## intermetallic Sc4MgGa5 (space group P4/mmm, #123)
r2SCAN meta-GGA results
elastic constant (C11): 87.8 GPa
elastic constant (C12): 67.0 GPa
elastic constant (C13): 71.7 GPa
elastic constant (C33): 87.7 GPa
elastic constant (C44): 59.1 GPa
elastic constant (C66): 55.7 GPa

## IrSb2 (space group Pnnm)
r2SCAN meta-GGA results
elastic constant (C11): 191 GPa
elastic constant (C12): 84.6 GPa
elastic constant (C13): 130 GPa
elastic constant (C22): 292 GPa
elastic constant (C23): 59.4 GPa
elastic constant (C33): 146 GPa

## Na2S2O8 (space group P-1)
r2SCAN meta-GGA results
elastic constant (C45): -11.5 GPa
elastic constant (C46): -2.1 GPa
elastic constant (C56): 4.1 GPa

## intermetallic V6Mo (space group R-3, #148)
r2SCAN meta-GGA results
elastic constant (C15): 21.1 GPa

## intermetallic Hf5CoRu4 (space group P4/mmm, #123)
r2SCAN meta-GGA results
elastic constant (C11): 377 GPa
elastic constant (C12): 104 GPa
elastic constant (C13): 115 GPa
elastic constant (C33): 328 GPa
elastic constant (C44): 86.3 GPa
elastic constant (C66): 84.3 GPa

## Y2CoGa (space group P21/m)
r2SCAN meta-GGA results
elastic constant (C46): 5.7 GPa

## Fe2(NH3)10OCl4·8NH3 (space group P-1, #2)
r2SCAN+U+rVV10 results
elastic constant (C11): 27.8 GPa
elastic constant (C12): 11.8 GPa
elastic constant (C13): 11.6 GPa
elastic constant (C22): 19.0 GPa
elastic constant (C23): 12.1 GPa
elastic constant (C33): 21.7 GPa

## cesium cerium manganese oxide (CsCeMnO3) (space group Cmcm, #63)
r2SCAN+U results
elastic constant (C44): 2.1 GPa
elastic constant (C55): 48.7 GPa
elastic constant (C66): 11.4 GPa

## intermetallic LaAg9Zn3 (space group C2/m, #12)
r2SCAN meta-GGA results
elastic constant (C44): 36.5 GPa
elastic constant (C55): 19.1 GPa
elastic constant (C66): 19.7 GPa
elastic constant (C15): -4.3 GPa
elastic constant (C25): -2.0 GPa
elastic constant (C35): 1.1 GPa

## La2Co2SnSi (space group P4mm)
r2SCAN meta-GGA results
elastic constant (C11): 125 GPa
elastic constant (C12): 21.1 GPa
elastic constant (C13): 34.6 GPa
elastic constant (C33): 98.4 GPa
elastic constant (C44): 19.7 GPa
elastic constant (C66): 61.7 GPa

## intermetallic YSc2Mg6 (space group P6/mmm, #191)
r2SCAN meta-GGA results
elastic constant (C11): 102 GPa
elastic constant (C12): 20.8 GPa
elastic constant (C13): 19.5 GPa
elastic constant (C33): 78.5 GPa
elastic constant (C44): 18.7 GPa

## intermetallic Co2CrGa (space group Fm-3m, #225)
r2SCAN meta-GGA results
elastic constant (C11): 272 GPa
elastic constant (C12): 190 GPa
elastic constant (C44): 162 GPa

## intermetallic SrZnIn4 (space group Cmcm, #63)
r2SCAN meta-GGA results
elastic constant (C11): 62.2 GPa
elastic constant (C12): 32.4 GPa
elastic constant (C13): 39.7 GPa
elastic constant (C22): 68.8 GPa
elastic constant (C23): 24.6 GPa
elastic constant (C33): 69.0 GPa

## Pb2Zn3(PO4)2(TeO3)2 (space group P21/c, #14)
r2SCAN meta-GGA results
elastic constant (C11): 137 GPa
elastic constant (C12): 51.9 GPa
elastic constant (C13): 62.6 GPa
elastic constant (C22): 84.3 GPa
elastic constant (C23): 40.5 GPa
elastic constant (C33): 109 GPa

## Sn4SeS3 (space group Pm, #6)
r2SCAN+rVV10 results
elastic constant (C44): 24.4 GPa
elastic constant (C55): 23.8 GPa
elastic constant (C66): 37.1 GPa
elastic constant (C15): 0.7 GPa
elastic constant (C25): 0.3 GPa
elastic constant (C35): 0.6 GPa

## C12H11N3 (space group P21, #4)
r2SCAN+rVV10 results
elastic constant (C46): 5.5 GPa